DFT results

glassy SnSbSe (atomic ratio Sn:Sb:Se = 6:59:35) by r2SCAN with HSE06's shift (remark: a learned potential made the glass) -> refractive index at 1550 nm 5.142
BaCu2CoSe4 [Ama2] by DFT-r2SCAN -> unsigned quadrupole coupling constant (QCC) of Cu 12.9 MHz, highest zero-field quadrupole resonance frequency of the Cu nuclei 6.46 MHz, cobalt electric field gradient (Vzz) -1.96 ×10²¹ V/m², asymmetry parameter of the electric field gradient at Co 0.47, unsigned quadrupole coupling constant (QCC) of Co 19.9 MHz, highest zero-field quadrupole resonance frequency of the Co nuclei 4.16 MHz
neodymium metaphosphate [C2221] by r2SCAN shifted to the HSE06 gap -> static index of refraction (electronic only) 1.61, electronic dielectric constant 2.61, refractive index at 589 nm 1.63, long-wavelength Δn 0.030, birefringence at a wavelength of 589 nm 0.032, Abbe number 75
tantalum digermanide [P4/nmm] by DFT-r2SCAN -> lattice parameter a 3.546 angstrom, c 8.063 angstrom, D_calc 10.69 g/cm3, average nearest-neighbor distance ⟨dNN⟩ 2.665 angstrom; vs observed: TaGe2 (CrSi2 type, P6222): density = 11.392 g/cm³ (X-ray density)
Sr5Ge2Te2 [Cmce] by r2SCAN+rVV10 -> germanium electric field gradient (Vzz) 14.9 ×10²¹ V/m², asymmetry parameter of the electric field gradient at Ge 0.05, unsigned quadrupole coupling constant (QCC) of Ge 70.7 MHz, highest zero-field quadrupole resonance frequency of the Ge nuclei 11.8 MHz, tellurium electric field gradient (Vzz) 3.35 ×10²¹ V/m², asymmetry parameter of the electric field gradient at Te 0.89
RuGe [Pm-3m] by DFT-r2SCAN -> average volume per atom 13.6 Å³/atom
Fe6GaTl [P4/mmm], -1.5% biaxial strain in the (001) plane by DFT (LDA) -> strain energy per atom 2.604 meV atom⁻¹, mean in-plane stress σ∥ (positive = tensile) -2.343 GPa
CuAl [P42/mmc], on the lattice of AgAl by TPSS -> calculated Eg 0.00 eV; vs observed: unstrained CuAl (C2/m): band gap = 0 eV (metallic, no gap)
Sb4Te3Se3 [Cm] by r2SCAN+rVV10 -> Sb-projected mean phonon frequency 91 cm⁻¹, Te-projected mean phonon frequency 93 cm⁻¹, Se-projected mean phonon frequency 109 cm⁻¹
wurtzite-stannite CdCu2SiS4 by DFT-PBEsol -> frequency of the lowest Γ-point optical mode (negative values denote imaginary frequencies) 49.43 cm⁻¹
film of face-centered cubic Pt(100) on orthorhombic MgTe2O5(110) by r2SCAN+rVV10 -> shortest distance across the interface 2.08 angstrom, interface dipole potential -0.02 eV
BaSrMgAs2 [Cmc21], p-type conduction by r2SCAN with spin–orbit coupling -> maximum S²σ/τ at 300 K for abs(S) ≥ 100 μV/K 6.2 ×10¹⁰ W/(m K² s)
BaTi4O6 [P4/mmm] by PBEsol+DMFT -> largest persistent d-electron local moment in the paramagnet 0.246 Bohr magnetons, max. instantaneous d moment 1.461 Bohr magnetons
PtGaAlO5 [P-1] by DFT-r2SCAN -> ΔHf -1.86 eV per atom
Ir3TeS [R3] by DFT-r2SCAN -> average volume per atom 17.9 Å³/atom
Pb2GeSn [P3m1] by DFT (LDA) -> average volume per atom 32.1 Å³/atom
ZnSnSbP [Cc] by r2SCAN+rVV10 and r2SCAN (remark: signs depend on the cell's orientation) -> piezoelectric coefficient d31 0.8 pC/N, piezoelectric coefficient d32 -0.5 pC/N, piezoelectric coefficient d33 -0.2 pC/N, piezoelectric coefficient d35 -0.5 pC/N
TlCuGa2Br8 [P-3] by r2SCAN+rVV10 -> energy above the convex hull 29 meV atom⁻¹, cohesive energy 2.88 eV per atom, D_calc 5.06 g/cm3, DFT+SOC formation energy -0.826 eV per atom
Cs4TlSbCl12 [I41/amd] by r2SCAN+rVV10 shifted to the HSE06 gap -> ordinary refractive index at 589 nm 1.93, c-axis refractive index at 589 nm 1.92
YMgAl [P-62m] by DFT-r2SCAN -> ΔHf -0.36 eV per atom
ScRhPtPd [Pmmm] by HSEsol+SOC -> calculated Eg 0.00 eV
CdZn3S3Te [Cm], +3% uniaxial strain along [100] by DFT-PBEsol -> frequency of the lowest Γ-point optical mode (negative values denote imaginary frequencies) 27.50 cm⁻¹
CaAgGa [Imm2] by DFT-r2SCAN -> width of the hyperbolic region 0.00 eV, mean interband ε″ (800–2500 nm) 25
gallium orthovanadate [I-4] by GAM -> Voigt–Reuss–Hill shear modulus 9.65 GPa, E_Hill 22.13 GPa, stiffness matrix element C11 31.45 GPa, stiffness matrix element C12 -13.23 GPa, stiffness matrix element C13 7.94 GPa
YWN3 [R3c] by r2SCAN shifted to the HSE06 gap -> ordinary refractive index at 589 nm 3.73, c-axis refractive index at 589 nm 3.19
TlBi(SO4)2 [R-3] by DFT-HSE06 -> calculated direct gap Eg^dir 5.57 eV, calculated band gap with SOC 4.35 eV, calculated Eg^dir (with SOC) 4.35 eV
film of orthorhombic CaAg(010) on body-centered tetragonal Pa(110) by r2SCAN+rVV10 -> ideal work of separation (W_sep) 1.47 J/m2, shortest distance across the interface 3.18 angstrom, Φ(film) − Φ(substrate) -1.02 eV
(H3O)Na3(UO2)2(SeO3)4·H2O [P-1] by r2SCAN+rVV10 -> elastic stiffness constant C44 18.2 GPa, elastic stiffness constant C55 9.8 GPa, elastic stiffness constant C66 16.5 GPa, elastic stiffness constant C14 3.1 GPa, elastic stiffness constant C15 3.7 GPa, elastic stiffness constant C16 0.2 GPa
CsBi5Fe6O17 [C2] by r2SCAN+rVV10, by a search for non-collinear orders -> net moment μ_net with unconstrained spin directions 0.00 μB per formula unit
V2PtC [P63/mmc] by DFT-r2SCAN -> net spin moment 0.00 μB/atom
Sc2RhIn8 [P4/mmm] by SCAN+rVV10 -> average DOS within approximately ±0.4 eV of the Fermi level 0.362 states/eV per atom
La2Mg4RhIr [Amm2] by DFT-r2SCAN -> Im ε_inter at ħω = 3 eV 14, Im ε_inter at ħω = 5 eV 5.1